HSE06 with spin–orbit coupling predicts that the Al0.5625Ga0.4375As0.9375P0.0625–In0.625Al0.3125Ga0.0625P heterointerface grown on In0.4375Al0.5625P(001) has a conduction band offset of In0.625Al0.3125Ga0.0625P with respect to Al0.5625Ga0.4375As0.9375P0.0625 of -0.0429 eV, a valence band offset of Al0.5625Ga0.4375As0.9375P0.0625 with respect to In0.625Al0.3125Ga0.0625P of 0.257 eV, a calculated bandgap of Al0.5625Ga0.4375As0.9375P0.0625 of 1.96 eV and a calculated bandgap of In0.625Al0.3125Ga0.0625P of 2.18 eV.
HSE06 with spin–orbit coupling predicts that the Al0.875In0.125As–Ga0.9375Al0.0625As heterointerface grown on GaAs(001) has a conduction band offset of Ga0.9375Al0.0625As with respect to Al0.875In0.125As of -0.101 eV, a valence band offset of Al0.875In0.125As with respect to Ga0.9375Al0.0625As of -0.395 eV, a calculated bandgap of Al0.875In0.125As of 1.87 eV and a calculated bandgap of Ga0.9375Al0.0625As of 1.37 eV.